DFT results

SevenNet-l3i5+D3(BJ) (machine-learned potential) run on In2GaPAs2 (Cm) finished: ω_max(Γ) of the simulation cell = 340.5 1/cm
r²SCAN run on V7Ga3 (C2/m) finished: average Bader charge of V = 0.42 e, average Bader charge of Ga = -0.99 e
r2SCAN+U run on Mg5NiO6 (C2/m), T/K = 600 finished: force from third-order IFCs as % of that from second-order IFCs at classical thermal displacements = 19, percentage share of four-phonon interactions in the scattering of heat-conducting phonons = 12
r2SCAN+rVV10 with HSE06 band edges run on P42/mbc SeO2(100) on I41/amd ZrSiO4(110) finished: hole barrier from SeO2 into ZrSiO4 = -0.199 eV, electron barrier from ZrSiO4 into SeO2 = -1.67 eV
r²SCAN run on Ag2Cr2RhS6 (C2/m), T/K = 300 (remark: metallic, and in good metals electrons carry most of the heat; the lattice part leaves out scattering by electrons, so may be too high) finished: κL along a in a single 100 nm grain = 2.8 W m-1 K-1, b-axis κph within one 100 nm crystallite = 2.8 W m-1 K-1, lattice thermal conductivity along the c axis within a single 100 nm grain = 2.8 W m-1 K-1
r²SCAN run on NbRhAl2 (P4/mmm) finished: atomic volume = 15 Å³/atom
r²SCAN run on La2Pd2SiAs (P-6m2) finished: a-axis lattice constant = 4.325 Å, lattice parameter c = 8.356 Å, density = 7.282 g/cm^3, average nearest-neighbor distance ⟨dNN⟩ = 2.750 Å, closest atom–atom distance = 2.497 Å
r²SCAN run on CoCu3Ga6 (P3m1), (0001) facet (remark: on the first side of (0001), next to Ga) finished: dissociative adsorption barrier of gas-phase NH3 (r2SCAN) = 0.17 eV, ΔE‡_diss(NH3*, r²SCAN) = 1.16 eV, r²SCAN transition state energy for dissociative chemisorption of NH3 = 0.171 eV, r2SCAN dissociative adsorption energy of NH3 (adjacent fragments) = -0.63 eV
r2SCAN+rVV10 run on Sr3TeSe2 (Immm) finished: electric field gradient Vzz at Te = 3.11 ×10²¹ V/m², electric field gradient asymmetry η at the tellurium nucleus = 0.19, electric field gradient Vzz at Se = 1.09 ×10²¹ V/m², electric field gradient asymmetry η at the selenium nucleus = 0.94
HSE06 run on Hf6TaNbAl4 (C2/m) finished: atomic volume = 19 Å³/atom
PBEsol+DMFT run on CrPt (P4/mmm), -3% axial strain in the [001] direction finished: largest long-lived d-shell local moment in the paramagnetic state = 2.193 μ_B, maximum short-time (τ = 0) d-shell moment = 2.904 μ_B
r²SCAN run on Ca11Al14O32 (C2) (remark: signs depend on the cell's orientation) finished: Pockels coefficient r32 = 0.13 pm/V, Pockels coefficient r43 = 0.03 pm/V
r²SCAN run on Ac2MgH8 (Imm2) finished: calculated smallest direct gap including spin–orbit coupling (SOC) = 3.10 eV
r2SCAN+D3(BJ) run on C4H9PO4S (Pc) finished: orientationally averaged effective hole mass (harmonic average) = 1.767 m_0
r2SCAN+rVV10 run on NaAlTe2 (I4/mcm) finished: lattice thermal conductivity κa at 300 K from r2SCAN BTE calculations = 0.53 W m-1 K-1, lattice contribution to the thermal conductivity along b at 300 K (Boltzmann transport, r2SCAN meta-GGA) = 0.53 W m-1 K-1, κL,c(300 K) from DFT (r2SCAN) + phonon BTE = 2.01 W m-1 K-1, phonon mean free path at which the normalized cumulative κL reaches 0.5 (BTE with r2SCAN, T = 300 K) = 5.1 nm, isotopically pure average lattice thermal conductivity at 300 K (r2SCAN, BTE) = 1.03 W m-1 K-1, Γ_4ph/Γ_total of heat-carrying phonons at 300 K (r2SCAN, BTE) = 32.0 %
r²SCAN run on tetragonal Sr2MgWO6 finished: electron DOS effective mass = 3.2 m_0, conduction-band effective DOS at 300 K = 1.4e+20 cm^-3, energy separation to the next conduction band = 0.30 eV, mh = 2.2 m_0, effective hole mass for density of states calculations = 8.3 m_0, valence-band effective DOS at 300 K = 6e+20 cm^-3
r2SCAN+rVV10 shifted to the HSE06 gap run on K2EuMgSb2 (Pmc2_1) finished: calculated onset energy in excess of the band gap Eg = 0.01 eV, direct optical absorption onset E_onset at 10 μm⁻¹ = 1.88 eV, direct absorption coefficient at 589 nm = 6.0 per μm, ideal solar cell efficiency for a 0.5 μm thick absorber with direct absorption only = 30.9 %
r2SCAN+rVV10 with HSE06 band edges run on PdGeS3 (C2/m), interstitial palladium (remark: further charges may be stable) finished: charge-state transition level (2+/+) referenced to the VBM = 0.32 eV, charge-state transition level (2+/+) under the CBM = 1.91 eV, charge-state transition level (+/0) referenced to the VBM = 1.00 eV, donor ionization energy (+/0) = 1.23 eV
r²SCAN run on Ta2Nb9 (C2/m) finished: CIE L* = 77, a* (CIELAB colour) = 2, CIELAB b* = -3, C* = 4
r2SCAN and HSE06 run on Y3RuO7 (Amm2) finished: maximum longitudinal piezoelectric stress coefficient = 3.28 C/m2, largest longitudinal piezoelectric charge coefficient = 31.9 pC/N, highest shear-mode piezoelectric charge coefficient = 32.5 pC/N, magnitude of the hydrostatic piezoelectric coefficient dh = 19.0 pC/N, longitudinal piezoelectric g constant maximised over direction = 79.1 mV m/N, largest squared thickness coupling factor = 21.3 %
r²SCAN run on Zr3CuO (Cmcm), dilute La solute (remark: it replaces Zr) finished: enthalpy of dissolution per solute atom at saturation = 1.63 eV, volume change ΔV = 9.7 Å³ per solute atom
r2SCAN+rVV10 run on Hg2GeSe4 (I-4), T/K = 300 finished: lattice thermal conductivity = 1.1 W m-1 K-1, isotopically pure κph = 1.1 W m-1 K-1, lattice thermal conductivity κL for 100 nm grains = 0.66 W m-1 K-1, thermal diffusivity α (lattice only) = 0.72 mm²/s, CV = 1.50 MJ/(m³ K), anharmonic linewidth/frequency (heat-capacity-weighted, %) = 3.7
r2SCAN+U+rVV10 run on NaTlMnBr4 (P2_1/m) finished: hole band mass in a direction inclined at 2° to [001] = 1.1 m_0, effective hole mass parallel to b = 4.4 m_0, mh* (2° from a*) = 12 m_0
r²SCAN run on TaAl (Cmmm) finished: hyperbolic bandwidth = 0.00 eV, mean interband ε″ (800–2500 nm) = 48